{"compound": "ZrP (zirconium monophosphide)", "space_group": "Fm-3m", "method": "PBE", "formation energy [eV per atom]": -1.4}
{"compound": "KScO2", "space_group": "R-3m", "method": "r²SCAN", "formation energy [eV per atom]": -3.0}
{"compound": "CoRuSb3As", "space_group": "C2/m", "method": "r²SCAN", "formation energy [eV per atom]": -0.2}
{"compound": "Cs2Pt3Te2Se2", "space_group": "R3m", "method": "PBE", "formation energy [eV per atom]": -0.7}
{"compound": "AlBNAs", "space_group": "R3m", "method": "PET-OMAD-S+D3(BJ) (machine-learned potential)", "formation energy [eV per atom]": -0.6}
{"compound": "Y3SeS2", "space_group": "Immm", "method": "r²SCAN", "remark": "doubtful: it includes the strain energy of another functional's geometry", "formation energy [eV per atom]": -2.2}
{"compound": "half-Heusler TiIrSb", "method": "r²SCAN", "formation energy [eV per atom]": -0.9}
{"compound": "PdHf2Se6", "space_group": "C2/m", "method": "r²SCAN+rVV10", "formation energy [eV per atom]": -1.0}
{"compound": "Zr2TiC3", "space_group": "P-3m1", "method": "r²SCAN", "formation energy [eV per atom]": -1.0}
{"compound": "YCo3H2", "space_group": "R-3m", "method": "r²SCAN", "formation energy [eV per atom]": -0.2}
{"compound": "RbScF4", "space_group": "P4/mmm", "method": "r²SCAN", "formation energy [eV per atom]": -3.8}
{"compound": "Mg2SiTe4", "space_group": "Pnma", "method": "r²SCAN", "formation energy [eV per atom]": -0.6}
{"compound": "Fe2In3Sn3O7", "space_group": "R3m", "method": "r²SCAN+rVV10", "formation energy [eV per atom]": -1.3}
{"compound": "MgBe2Se3", "space_group": "Cc", "method": "r²SCAN", "formation energy [eV per atom]": -1.1}
{"compound": "CuCl (copper(I) chloride)", "space_group": "I4_1/amd", "measured": "CuCl (nantokite, F-43m): formation enthalpy = -137.2 kJ/mol (298 K)", "method": "PET-MAD-S 1.6+D3(BJ) (machine-learned potential)", "formation energy [eV per atom]": -0.5}
{"compound": "Nowotny–Juza lithium zinc arsenide", "method": "r²SCAN", "formation energy [eV per atom]": -0.6}
{"compound": "Ti6Os2Be", "space_group": "I4/mmm", "method": "r²SCAN+rVV10", "formation energy [eV per atom]": -0.4}
{"compound": "K2Be5C3N8", "space_group": "P1", "method": "r²SCAN+rVV10", "formation energy [eV per atom]": -0.8}
{"compound": "YCu2", "space_group": "Imma", "method": "r²SCAN", "formation energy [eV per atom]": -0.2}
{"compound": "Gd4RuP3", "space_group": "Pm-3m", "method": "r²SCAN", "formation energy [eV per atom]": -1.1}
{"compound": "NaPF6 (sodium hexafluorophosphate)", "space_group": "Fm-3m", "method": "r²SCAN+rVV10", "formation energy [eV per atom]": -3.0}
{"compound": "Lu4IrCuZn2", "space_group": "R-3m", "method": "r²SCAN+D3(BJ)", "remark": "doubtful: it includes the strain energy of another functional's geometry", "formation energy [eV per atom]": -0.6}
{"compound": "Cs2Sn2Se2S3", "space_group": "R3", "method": "r²SCAN+rVV10", "formation energy [eV per atom]": -0.9}
{"compound": "Cs2PdPb6", "space_group": "P-62m", "method": "r²SCAN+rVV10", "formation energy [eV per atom]": -0.2}